First-principles data

CaF₂ (calcium fluoride) (Fm3̄m, No. 225) by DFT-PBEsol → formation energy -3.97 eV/atom; vs measured: formation enthalpy -1228 kJ/mol (cubic)
CsKSnClF3 (C2/m) by r²SCAN+rVV10 → formation energy -2.56 eV/atom